Calculated properties

Ta2Cu2C (space group R-3m); r2SCAN; cell volume V (hexagonal axes, Z = 3) 203.1 Å³
FeNi₇Pd₄ (space group P2/m, No. 10); PET-OMat-S (machine-learned potential); conventional cell volume (12 atoms) 149.8 Å³
HfO₄Ti (space group I4₁/amd, No. 141); r2SCAN+U; cell volume 291.8 Å³; number of atoms in the cell 24
KCu3S2 (space group C2/m); r2SCANh; cell volume V (24 atoms) 428.6 Å³
Co₂Mn₃S₈ (space group C2/m, No. 12); r2SCAN; volume of the conventional unit cell 459.4 Å³; number of formula units Z 2
Cs₂P₂S₆ (space group Immm, No. 71); r2SCAN; unit-cell volume 631.6 Å³; number of atoms in the cell 20
Ca₂SrZn (space group P4/mmm, No. 123); HSE06; unit cell volume (4 atoms) 148.4 Å³; volume per atom 37.11 Å³
hexagonal close-packed W; r2SCAN+SOC; unit cell volume (2 atoms) 32.66 Å³